Calculations on ZrNb9 (P4/mmm) with SevenNet-l3i5 (machine-learned potential) yield a C11 of 204.0 GPa, a C12 of 138.3 GPa, a C13 of 139.2 GPa, a C33 of 195.7 GPa and a C44 of -6.21 GPa.
With PBEsol, we obtain for Rb2ScGaBr6 (R-3) (remark: doubtful: the cell is unstable against strain in DFT) a C11 of 23.03 GPa, a C12 of 23.42 GPa, a C13 of 13.56 GPa, a C33 of 20.24 GPa and a C44 of -14.88 GPa.